When cubic Sr2RuH6 [Fm-3m] is calculated with PBEsol, the lowest zone-centre optic mode frequency (negative when imaginary) is 135.0 cm⁻¹, the mean high-frequency relative permittivity is 4.470, the static refractive index n(0) averaged over directions is 2.114 and the linear birefringence (e-ray index minus o-ray index) is 0.000.

We ran PET-OMat-S (machine-learned potential) on CaCuAs [P63/mmc] and found that its lowest zone-centre optic mode frequency (negative when imaginary) is 78.70 cm⁻¹.